Calculated properties

Within GGA-PBEsol, TlCu<sub>4</sub>S<sub>3</sub> (space group P4/mmm, no. 123) is found to have a volume of the conventional unit cell (8 atoms) of 133.9 Å³.

Ru2CuAl (space group P2/m) was studied in LDA, where its unit cell volume equals 51.40 Å³ and its number of formula units Z equals 1.